First-principles data

compound, symmetry, functional, formation energy [eV per atom]
hexagonal ErFe₆Ge₆, P6/mmm, r2SCAN, -0.22
monoclinic GdPd₃As₂, C2/m, r2SCAN, -0.84
Ruddlesden-Popper Ba₂SnO₄, -, r2SCAN, -2.61
IrRh2Al3, Cmmm, vdW-DF3-opt2, -1.03